Calculated properties

CaCuSb (F4̄3m, No. 216) by r2SCAN → volume of the conventional unit cell (Z = 4) 274.8 Å³
Sr₈As₅S (I4̄, No. 82) by r2SCAN+rVV10 → unit cell volume 820.1 Å³, number of formula units Z 2
MoAg (Pmma, No. 51) by PET-OMAD-S (machine-learned potential) → conventional cell volume (Z = 2) 63.09 Å³
γ-TiAl (P4/mmm) by EAM (force field) → volume of the conventional unit cell (Z = 1) 33.46 Å³